First-principles data

crystal  space group  system  theory  calculated band gap [eV]  measured
triclinic Ca<sub>3</sub>YCoHf<sub>5</sub>Ti<sub>6</sub>O<sub>28</sub>  P1  -  DFT-HSE06  4.19  -
tetragonal ordered YTa<sub>0.5</sub>Nb<sub>0.5</sub>Pb  P-4m2  -  DFT-HSE06  0.00  -
rhombohedral thallium silver scandium fluoride (TlAg<sub>2</sub>ScF<sub>6</sub>)  R-3  -  DFT-HSE06  5.18  -
monoclinic magnesium cadmium sulfide (Mg<sub>5</sub>CdS<sub>6</sub>)  C2/m  -  DFT-HSE06  3.07  -
orthorhombic Pt<sub>2</sub>AgZn intermetallic  Pmmm  -  DFT-HSE06  0.00  -
tetragonal MgTiGa<sub>2</sub> intermetallic  P4/mmm  -  DFT-HSE06  0.00  -
monoclinic ordered In<sub>0.75</sub>Ga<sub>0.25</sub>P<sub>0.25</sub>Sb<sub>0.75</sub>  Pm  -  DFT-HSE06  0.30  -
Cs2CrCl5·4H2O  C2/c  -  DFT-HSE06  4.67  -
rhombohedral MgLaCuAu intermetallic  R3m  -  WC  0.00  -
monoclinic silicon diselenide  P2<sub>1</sub>/c  -3% uniaxial deformation along [010]  PBE0-1/3  4.47  unstrained SiSe2 (phase not stated): band gap = 2.4 eV
orthorhombic Rb<sub>3</sub>(CO<sub>3</sub>)<sub>2</sub>  Pnnm  -  DFT-HSE06  0.00  -
C14H24Ge2  C2/m  -  optB88-vdW  4.56  -
monoclinic rubidium thallium sulfide (Rb<sub>2</sub>Tl<sub>2</sub>S<sub>3</sub>)  C2/m  -  DFT-HSE06  0.95  -
triclinic lithium strontium osmium chloride (Li<sub>2</sub>SrOsCl<sub>8</sub>)  P-1  -  r²SCAN+rVV10  0.78  -
Pd<sub>2</sub>AuBi intermetallic  -  (110)-oriented film, ~9 Å thick  HSE12s  0.00  -
trigonal indium tellurate  P321  -  GW (G₀W₀@r²SCAN)  3.61  -
triclinic nickel hydrazinium sulfate  P-1  -  r²SCAN+U+rVV10  4.22  -
orthorhombic CdBe<sub>4</sub>S<sub>2</sub>Se<sub>3</sub>  Imm2  -1.5% uniaxial deformation along [010]  DFT (LDA)  1.84  -
trigonal iron iridium bromide (FeIrBr<sub>6</sub>)  P-31c  -  r²SCAN+U+rVV10  1.19  -
ZrZnGa  C2/m  on the lattice of ZrAuGa  r²SCAN+D3(BJ)-ATM  0.00  -
rhombohedral Mo<sub>5</sub>Al<sub>2</sub>C<sub>2</sub>N  R-3m  -  OFR2  0.00  -
cubic TiTaNbIr intermetallic  F-43m  ε<sub>biax</sub> = -1.5% in the (001) plane, all other strains zero  DFT (LDA)  0.00  -
C2H7N3O2  P-1  +2.4% biaxial strain in the (010) plane  B3LYP  5.56  -
orthorhombic LaCo<sub>2</sub>GeN  Cmcm  -  DFT-r2SCAN  0.00  -